DFT results

Formula & Space group & Case & Theory & Result \\
\hline
GaAl2Te3 & C2/m & Sb on Te's site & the study of a defect (r²SCAN+rVV10, against HSE06's band edges) & defect's formation energy in mid-gap, under the growth that favours it 0.56 eV \\
SbS$_2$ & C2/m & Ru substitutional on Sb & the study of a defect (r²SCAN+rVV10, against HSE06's band edges) & defect's formation energy in mid-gap, under the growth that favours it 1.77 eV \\
SiC$_2$N$_4$ & Pn$\bar{3}$m & Na interstitial & the study of a defect (r²SCAN, against HSE06's band edges) & defect's formation energy in mid-gap, under the growth that favours it 0.60 eV; interstitial's formation energy in mid-gap, from its element -0.85 eV \\
HgBiCsSe$_3$ & Cmcm & As interstitial & the study of a defect (r²SCAN+rVV10, against HSE06's band edges) & defect's formation energy in mid-gap, under the growth that favours it 0.91 eV; interstitial's formation energy in mid-gap, from its element 0.91 eV \\